Computed values

According to r²SCAN, SrMnCuAs2 [#119] (remark: metallic, and in good metals electrons carry most of the heat) has a bulk modulus divided by modulus of rigidity of 2.30, a speed of sound (longitudinal) of 4.05 km s⁻¹, a transverse elastic wave velocity v_t of 2.13 km s⁻¹, an average sound velocity of 2.38 km s⁻¹, a characteristic Debye temperature Θ of 258 K and a κ_min of 0.62 W/m-K.
According to r²SCAN, YCo2Ni [#166] (remark: metallic, and in good metals electrons carry most of the heat) has a bulk modulus divided by modulus of rigidity of 2.61, a speed of sound (longitudinal) of 5.07 km s⁻¹, a transverse elastic wave velocity v_t of 2.55 km s⁻¹, an average sound velocity of 2.86 km s⁻¹, a characteristic Debye temperature Θ of 350 K and a κ_min of 0.96 W/m-K.
At the r²SCAN level, LaY2ScIn4 [#166] (remark: metallic, and in good metals electrons carry most of the heat) shows a bulk modulus divided by modulus of rigidity of 2.91, a speed of sound (longitudinal) of 3.69 km s⁻¹, a transverse elastic wave velocity v_t of 1.79 km s⁻¹, an average sound velocity of 2.01 km s⁻¹, a characteristic Debye temperature Θ of 200 K and a κ_min of 0.45 W/m-K.
At the r²SCAN level, Nd2AuP3 [#62] (remark: metallic, and in good metals electrons carry most of the heat) shows a bulk modulus divided by modulus of rigidity of 1.93, a speed of sound (longitudinal) of 4.29 km s⁻¹, a transverse elastic wave velocity v_t of 2.38 km s⁻¹, an average sound velocity of 2.65 km s⁻¹, a characteristic Debye temperature Θ of 281 K and a κ_min of 0.64 W/m-K.
At the r²SCAN level, La4Ag3Sn [I4/mmm] (remark: metallic, and in good metals electrons carry most of the heat) shows a bulk modulus divided by modulus of rigidity of 3.63, a speed of sound (longitudinal) of 3.21 km s⁻¹, a transverse elastic wave velocity v_t of 1.44 km s⁻¹, an average sound velocity of 1.62 km s⁻¹, a characteristic Debye temperature Θ of 158 K and a κ_min of 0.36 W/m-K.
At the r²SCAN level, SrLa3Ru [#65] (remark: metallic, and in good metals electrons carry most of the heat) shows a bulk modulus divided by modulus of rigidity of 2.11, a speed of sound (longitudinal) of 2.95 km s⁻¹, a transverse elastic wave velocity v_t of 1.59 km s⁻¹, an average sound velocity of 1.77 km s⁻¹, a characteristic Debye temperature Θ of 157 K and a κ_min of 0.30 W/m-K.
According to r²SCAN, Hf5Mn4Co [#123] (remark: metallic, and in good metals electrons carry most of the heat) has a bulk modulus divided by modulus of rigidity of 2.08, a speed of sound (longitudinal) of 4.16 km s⁻¹, a transverse elastic wave velocity v_t of 2.25 km s⁻¹, an average sound velocity of 2.51 km s⁻¹, a characteristic Debye temperature Θ of 293 K and a κ_min of 0.74 W/m-K.
At the r²SCAN level, SrZnGa [#187] (remark: metallic, and in good metals electrons carry most of the heat) shows a bulk modulus divided by modulus of rigidity of 1.74, a speed of sound (longitudinal) of 3.73 km s⁻¹, a transverse elastic wave velocity v_t of 2.12 km s⁻¹, an average sound velocity of 2.36 km s⁻¹, a characteristic Debye temperature Θ of 241 K and a κ_min of 0.52 W/m-K.
At the r²SCAN level, Ba4PtCu3 [#25] (remark: metallic, and in good metals electrons carry most of the heat) shows a bulk modulus divided by modulus of rigidity of 1.87, a speed of sound (longitudinal) of 2.35 km s⁻¹, a transverse elastic wave velocity v_t of 1.31 km s⁻¹, an average sound velocity of 1.46 km s⁻¹, a characteristic Debye temperature Θ of 137 K and a κ_min of 0.28 W/m-K.
At the r²SCAN+rVV10 level, Bi4SiTe7 [#164] shows a bulk modulus divided by modulus of rigidity of 1.51, a speed of sound (longitudinal) of 2.85 km s⁻¹, a transverse elastic wave velocity v_t of 1.69 km s⁻¹, an average sound velocity of 1.87 km s⁻¹, a characteristic Debye temperature Θ of 173 K and a κ_min of 0.34 W/m-K.
At the r²SCAN level, Ba8CaMg2 [#71] (remark: metallic, and in good metals electrons carry most of the heat) shows a bulk modulus divided by modulus of rigidity of 1.95, a speed of sound (longitudinal) of 2.27 km s⁻¹, a transverse elastic wave velocity v_t of 1.25 km s⁻¹, an average sound velocity of 1.39 km s⁻¹, a characteristic Debye temperature Θ of 110 K and a κ_min of 0.19 W/m-K.
At the r²SCAN level, Tm2Os3Ga10 [#127] (remark: metallic, and in good metals electrons carry most of the heat) shows a bulk modulus divided by modulus of rigidity of 1.64, a speed of sound (longitudinal) of 4.90 km s⁻¹, a transverse elastic wave velocity v_t of 2.84 km s⁻¹, an average sound velocity of 3.15 km s⁻¹, a characteristic Debye temperature Θ of 370 K and a κ_min of 0.91 W/m-K.
At the r²SCAN level, Ta8N [P42/mnm] (remark: metallic, and in good metals electrons carry most of the heat) shows a bulk modulus divided by modulus of rigidity of 2.75, a speed of sound (longitudinal) of 4.54 km s⁻¹, a transverse elastic wave velocity v_t of 2.25 km s⁻¹, an average sound velocity of 2.52 km s⁻¹, a characteristic Debye temperature Θ of 294 K and a κ_min of 0.77 W/m-K.
According to r²SCAN, LaMg2Ga [Cmcm] (remark: metallic, and in good metals electrons carry most of the heat) has a bulk modulus divided by modulus of rigidity of 1.60, a speed of sound (longitudinal) of 4.48 km s⁻¹, a transverse elastic wave velocity v_t of 2.62 km s⁻¹, an average sound velocity of 2.91 km s⁻¹, a characteristic Debye temperature Θ of 297 K and a κ_min of 0.64 W/m-K.
At the r²SCAN+U level, MgNi2O4 [#88] shows a bulk modulus divided by modulus of rigidity of 2.71, a speed of sound (longitudinal) of 7.33 km s⁻¹, a transverse elastic wave velocity v_t of 3.64 km s⁻¹, an average sound velocity of 4.09 km s⁻¹, a characteristic Debye temperature Θ of 567 K and a κ_min of 1.8 W/m-K.
At the r²SCAN level, TlPd3O4 [#225] shows a bulk modulus divided by modulus of rigidity of 3.90, a speed of sound (longitudinal) of 4.97 km s⁻¹, a transverse elastic wave velocity v_t of 2.17 km s⁻¹, an average sound velocity of 2.45 km s⁻¹, a characteristic Debye temperature Θ of 304 K and a κ_min of 0.90 W/m-K.
At the r²SCAN level, LaMgRuIn3 [#51] (remark: metallic, and in good metals electrons carry most of the heat) shows a bulk modulus divided by modulus of rigidity of 2.00, a speed of sound (longitudinal) of 3.99 km s⁻¹, a transverse elastic wave velocity v_t of 2.19 km s⁻¹, an average sound velocity of 2.44 km s⁻¹, a characteristic Debye temperature Θ of 256 K and a κ_min of 0.58 W/m-K.
According to r²SCAN, MgPdTeO6 [#163] has a bulk modulus divided by modulus of rigidity of 1.80, a speed of sound (longitudinal) of 6.28 km s⁻¹, a transverse elastic wave velocity v_t of 3.55 km s⁻¹, an average sound velocity of 3.95 km s⁻¹, a characteristic Debye temperature Θ of 525 K and a κ_min of 1.5 W/m-K.
At the r²SCAN level, Y4C2P [Cmcm] shows a bulk modulus divided by modulus of rigidity of 1.53, a speed of sound (longitudinal) of 6.18 km s⁻¹, a transverse elastic wave velocity v_t of 3.65 km s⁻¹, an average sound velocity of 4.05 km s⁻¹, a characteristic Debye temperature Θ of 444 K and a κ_min of 1.0 W/m-K.
At the r²SCAN level, Sc8CO3S3 [#166] (remark: metallic, and in good metals electrons carry most of the heat) shows a bulk modulus divided by modulus of rigidity of 1.47, a speed of sound (longitudinal) of 7.87 km s⁻¹, a transverse elastic wave velocity v_t of 4.70 km s⁻¹, an average sound velocity of 5.20 km s⁻¹, a characteristic Debye temperature Θ of 630 K and a κ_min of 1.6 W/m-K.
According to r²SCAN, SrCa2Cu2Ge2 [#166] (remark: metallic, and in good metals electrons carry most of the heat) has a bulk modulus divided by modulus of rigidity of 1.42, a speed of sound (longitudinal) of 4.20 km s⁻¹, a transverse elastic wave velocity v_t of 2.53 km s⁻¹, an average sound velocity of 2.80 km s⁻¹, a characteristic Debye temperature Θ of 291 K and a κ_min of 0.63 W/m-K.
At the r²SCAN level, CaRhSn [P4/nmm] (remark: metallic, and in good metals electrons carry most of the heat) shows a bulk modulus divided by modulus of rigidity of 2.00, a speed of sound (longitudinal) of 4.16 km s⁻¹, a transverse elastic wave velocity v_t of 2.28 km s⁻¹, an average sound velocity of 2.54 km s⁻¹, a characteristic Debye temperature Θ of 265 K and a κ_min of 0.60 W/m-K.
At the r²SCAN level, MgRhGa2 [#14] (remark: metallic, and in good metals electrons carry most of the heat) shows a bulk modulus divided by modulus of rigidity of 1.98, a speed of sound (longitudinal) of 5.07 km s⁻¹, a transverse elastic wave velocity v_t of 2.79 km s⁻¹, an average sound velocity of 3.11 km s⁻¹, a characteristic Debye temperature Θ of 365 K and a κ_min of 0.92 W/m-K.
At the r²SCAN level, zinc-blende ZnSe [#216] shows a bulk modulus divided by modulus of rigidity of 2.16, a speed of sound (longitudinal) of 4.47 km s⁻¹, a transverse elastic wave velocity v_t of 2.39 km s⁻¹, an average sound velocity of 2.67 km s⁻¹, a characteristic Debye temperature Θ of 280 K and a κ_min of 0.64 W/m-K. Experiment gives it a longitudinal speed of sound of 4.27 km/s (298 K), a transverse speed of sound of 2.46 km/s and a Debye temperature of 270 K (cubic, single crystal).
According to r²SCAN, CaCo2SbN [#63] (remark: metallic, and in good metals electrons carry most of the heat) has a bulk modulus divided by modulus of rigidity of 1.92, a speed of sound (longitudinal) of 4.94 km s⁻¹, a transverse elastic wave velocity v_t of 2.74 km s⁻¹, an average sound velocity of 3.05 km s⁻¹, a characteristic Debye temperature Θ of 364 K and a κ_min of 0.93 W/m-K.
According to r²SCAN, CoRu7 [#187] (remark: metallic, and in good metals electrons carry most of the heat) has a bulk modulus divided by modulus of rigidity of 1.81, a speed of sound (longitudinal) of 6.72 km s⁻¹, a transverse elastic wave velocity v_t of 3.79 km s⁻¹, an average sound velocity of 4.21 km s⁻¹, a characteristic Debye temperature Θ of 531 K and a κ_min of 1.4 W/m-K.
At the r²SCAN level, Ba2Mg3Ga2 [#12] (remark: metallic, and in good metals electrons carry most of the heat) shows a bulk modulus divided by modulus of rigidity of 1.60, a speed of sound (longitudinal) of 3.74 km s⁻¹, a transverse elastic wave velocity v_t of 2.18 km s⁻¹, an average sound velocity of 2.42 km s⁻¹, a characteristic Debye temperature Θ of 232 K and a κ_min of 0.47 W/m-K.
At the r²SCAN level, CaCuSeF [#129] shows a bulk modulus divided by modulus of rigidity of 2.16, a speed of sound (longitudinal) of 4.83 km s⁻¹, a transverse elastic wave velocity v_t of 2.59 km s⁻¹, an average sound velocity of 2.89 km s⁻¹, a characteristic Debye temperature Θ of 339 K and a κ_min of 0.86 W/m-K.
According to r²SCAN, Ti5SiSb3 [P63/mcm] (remark: metallic, and in good metals electrons carry most of the heat) has a bulk modulus divided by modulus of rigidity of 1.61, a speed of sound (longitudinal) of 5.88 km s⁻¹, a transverse elastic wave velocity v_t of 3.43 km s⁻¹, an average sound velocity of 3.80 km s⁻¹, a characteristic Debye temperature Θ of 435 K and a κ_min of 1.0 W/m-K.
At the r²SCAN level, Nb3V8Pt [#160] (remark: metallic, and in good metals electrons carry most of the heat) shows a bulk modulus divided by modulus of rigidity of 2.80, a speed of sound (longitudinal) of 5.97 km s⁻¹, a transverse elastic wave velocity v_t of 2.94 km s⁻¹, an average sound velocity of 3.30 km s⁻¹, a characteristic Debye temperature Θ of 401 K and a κ_min of 1.1 W/m-K.
According to r²SCAN+rVV10, Sr3Ca2P3 [#193] has a bulk modulus divided by modulus of rigidity of 1.68, a speed of sound (longitudinal) of 4.98 km s⁻¹, a transverse elastic wave velocity v_t of 2.87 km s⁻¹, an average sound velocity of 3.18 km s⁻¹, a characteristic Debye temperature Θ of 315 K and a κ_min of 0.66 W/m-K.
According to r²SCAN, MgAgAuGa [#216] (remark: metallic, and in good metals electrons carry most of the heat) has a bulk modulus divided by modulus of rigidity of 4.42, a speed of sound (longitudinal) of 3.55 km s⁻¹, a transverse elastic wave velocity v_t of 1.48 km s⁻¹, an average sound velocity of 1.68 km s⁻¹, a characteristic Debye temperature Θ of 195 K and a κ_min of 0.55 W/m-K.